Task: estimate the r2SCAN result for trigonal Al38VN39 [P31m, #157].
Answer: shear modulus 129 GPa

Task: estimate the r2SCAN result for tetragonal Ca2Cu3AgP4 [P-4m2, #115].
Answer: shear modulus 33.5 GPa, Young's modulus 89.9 GPa, Poisson's ratio ν 0.34, theoretical density 5.03 g/cc, bulk modulus (K) 95.3 GPa and universal anisotropy index A^U 0.34

Task: estimate the r2SCAN+rVV10 result for rhombohedral TaMo2Te4Se2 [R3m, #160].
Answer: shear modulus 28.5 GPa, Young's modulus 69.6 GPa, Poisson's ratio ν 0.22, theoretical density 7.85 g/cc, bulk modulus (K) 34.0 GPa and universal anisotropy index A^U 2.7

Q: What does r2SCAN give for tetragonal Nb2Ru5GaB2 [P4/mbm, #127]?
A: The shear modulus is 146 GPa, the Young's modulus is 373 GPa, the Poisson's ratio ν is 0.28, the theoretical density is 10.2 g/cc, the bulk modulus (K) is 278 GPa and the universal anisotropy index A^U is 0.02.